Calculated properties

- C$_7$H$_4$O$_2$ClF (P$\bar{1}$, No. 2): r²SCAN+rVV10 stiffness matrix element C$_{11}$ 18.7 GPa, stiffness matrix element C$_{12}$ 6.0 GPa, stiffness matrix element C$_{13}$ 10.6 GPa, stiffness matrix element C$_{22}$ 50.0 GPa, stiffness matrix element C$_{23}$ 17.2 GPa, stiffness matrix element C$_{33}$ 29.4 GPa
- Ba$_2$Ni$_4$Ga$_3$Sn (P$\bar{4}$m2, No. 115): r²SCAN stiffness matrix element C$_{11}$ 114 GPa, stiffness matrix element C$_{12}$ 49.8 GPa, stiffness matrix element C$_{13}$ 47.3 GPa, stiffness matrix element C$_{33}$ 58.7 GPa, stiffness matrix element C$_{44}$ 23.6 GPa, stiffness matrix element C$_{66}$ 12.4 GPa
- Ag$_3$Sn (Imm2, No. 44): r²SCAN stiffness matrix element C$_{11}$ 99.9 GPa, stiffness matrix element C$_{12}$ 69.6 GPa, stiffness matrix element C$_{13}$ 76.2 GPa, stiffness matrix element C$_{22}$ 132 GPa, stiffness matrix element C$_{23}$ 68.4 GPa, stiffness matrix element C$_{33}$ 111 GPa
- Ba5In4Te4S7 (Imm2): r²SCAN+rVV10 and r²SCAN stiffness matrix element C$_{11}$ 77.6 GPa, stiffness matrix element C$_{12}$ 26.6 GPa, stiffness matrix element C$_{13}$ 24.9 GPa, stiffness matrix element C$_{22}$ 55.1 GPa, stiffness matrix element C$_{23}$ 22.5 GPa, stiffness matrix element C$_{33}$ 55.2 GPa